DFT results

When the yttrium gold silicide YAu2Si2 (No. 139) is calculated with LAK, the average DOS within approximately ±0.2 eV of the Fermi level is 0.216 states/eV per atom. When NaLuP2S6 (P-1) is calculated with r2SCAN meta-GGA, the average vibrational frequency of the sodium atoms is 113 cm-1, the average vibrational frequency of the lutetium atoms is 91 cm-1, the average vibrational frequency of the phosphorus atoms is 418 cm-1 and the average vibrational frequency of the sulfur atoms is 244 cm-1. When Ge3Nb4Ni4Si (No. 107) (uniaxial [110] strain of -0.75%) is calculated with r2SCAN meta-GGA, the lowest optical-branch frequency at the BZ center (negative for an imaginary mode) is 109.2 cm-1. When In3SSe (No. 10) is calculated with GGA-PBEsol, the lowest optical-branch frequency at the BZ center (negative for an imaginary mode) is 43.07 cm-1. We ran r2SCAN meta-GGA on the lanthanum yttrium sulfide LaYS3 (No. 11) and found that its net magnetization is 0.00 μB per atom. We ran r2SCAN meta-GGA on Ba2Ge3SiZn4 (No. 115) and found that its volume is 21.3 Å³ per atom. When CrCuGeS4 (No. 74) (600 K) is calculated with r2SCAN meta-GGA, the a-axis lattice thermal conductivity is 4.3 W/(m K), the lattice thermal conductivity along [010] is 4.2 W/(m K) and the κph ∥ c is 4.3 W/(m K). We ran HSE06 with spin–orbit coupling on AgBiS2 (R-3m) and found that its intrinsic σ/τ along the a axis at 600 K is 0.026 ×10¹⁸ per Ω m s, its intrinsic σ/τ along the a axis at 900 K is 0.42 ×10¹⁸ per Ω m s, its intrinsic c-axis conductivity per unit relaxation time (σc/τ) at T = 600 K is 0.010 ×10¹⁸ per Ω m s and its intrinsic c-axis conductivity per unit relaxation time (σc/τ) at T = 900 K is 0.17 ×10¹⁸ per Ω m s. When cadmium replacing rubidium (Cd(Rb)) in rock-salt HRb (No. 225) (chemical potentials set by the host's decomposition products) is calculated with r2SCAN+rVV10 with HSE06 band edges, the ΔHf (EF = E_VBM + Eg/2) is 1.01 eV. When intermetallic ZrCoPtZn (No. 216) is calculated with r2SCAN meta-GGA, the ratio of absorption cross-section to particle volume for a small sphere suspended in water at wavelengths of 400 to 700 nm is 12 μm²/μm³ and the ratio of absorption cross-section to particle volume for a small sphere suspended in water at wavelengths of 700 to 1350 nm is 5.8 μm²/μm³. When the cerium indium tungsten oxide CeIn2WO8 (No. 65) is calculated with r2SCAN meta-GGA, the splitting of the top two valence bands is 0.02 eV. When orthopyroxene-type CoO3Si is calculated with HSE06 hybrid DFT, the optical permittivity ε_opt is 3.19, the optical refractive index is 1.79, the n_max − n_min is 0.015, the below-gap reflectance is 0.080 and the high-frequency polarizability α∞ is 5.36 Å³ per formula unit. We ran r2SCAN meta-GGA on intermetallic SrZn3 (No. 59) and found that its imaginary part of the dielectric constant due to interband transitions at 3 eV is 6.9 and its imaginary part of the dielectric constant due to interband transitions at 5 eV is 3.9. We ran r2SCAN+rVV10 on CuAlSe2 (101) [I-42d] on top of CuInS2 (101) [I-42d] (remark: not checked against measurements) and found that its valence band step from CuInS2 to CuAlSe2 is -0.02 eV and its conduction band step from CuInS2 to CuAlSe2 is 1.15 eV. When the sodium silver sulfide Na3AgS2 (No. 72) is calculated with HSE06 hybrid DFT, the optical permittivity ε_opt is 3.67, the optical refractive index is 1.92, the n_max − n_min is 0.025, the below-gap reflectance is 0.099 and the high-frequency polarizability α∞ is 15.5 Å³ per formula unit. When Fe3Ni3B2 (P21) is calculated with r2SCAN meta-GGA, the net magnetization is 1.04 μB per atom. When the cesium silver magnesium bromide Cs3AgMg2Br8 (No. 164) is calculated with r2SCAN+rVV10 shifted to the HSE06 gap, the long-wavelength index of refraction is 1.72, the optical permittivity ε_opt is 2.97, the refractive index n (λ = 589 nm) is 1.75, the birefringence Δn at long wavelengths is 0.030, the double refraction for 589 nm light is 0.031 and the Abbe value is 35. When the yttrium carbide Y5C (No. 12) is calculated with HSE06 hybrid DFT, the calculated energy gap is 0.00 eV. We ran r2SCAN meta-GGA on intermetallic HfAu2Zn (No. 194) and found that its unscreened plasma frequency is 3.78 eV, its rms Fermi velocity ⟨v_F²⟩^(1/2) is 4.03 ×10⁵ m/s, its interconnect figure of merit ρλ is 16.4 ×10⁻¹⁶ Ω m², its plasma frequency along the direction where it is lowest is 2.98 eV, its max. plasma freq. is 4.12 eV and its figure of merit ρλ along the optimal transport axis is 14.9 ×10⁻¹⁶ Ω m². When Lu2Zn2Al4SiGe (Amm2) is calculated with r2SCAN meta-GGA, the volume is 17.7 Å³ per atom. We ran r2SCAN meta-GGA on Ge2PS3Sc6 (No. 12) and found that its resistivity × MFP, worst axis is 34.8 ×10⁻¹⁶ Ω m². We ran r2SCAN meta-GGA on Hf and Si on each other's sites in Hf3Si2 (P4/mbm) (charge: 0) and found that its energy cost of swapping two nearby atoms is 5.20 eV. We ran DFT-LDA on the hafnium zirconium oxide HfZrO (No. 156) (applied [0001]–[1-100] shear of +2.4%) and found that its average DOS within approximately ±0.2 eV of the Fermi level is 0.298 states/eV per atom, its mean carrier speed at the Fermi energy is 4.974 10⁵ m/s, its E_strain is 2.708 meV/atom and its shearing stress is 2.397 GPa. When AlCsP2S3Se4 (No. 5) is calculated with HSE06 hybrid DFT, the calculated lowest direct bandgap is 2.99 eV and the calculated band gap with SOC is 2.96 eV.